| Compound | Space group | Method | net magnetic moment μ [μB/atom] |
|---|---|---|---|
| Ni14FeNb | P4/mmm | DFT-r2SCAN | 0.67 |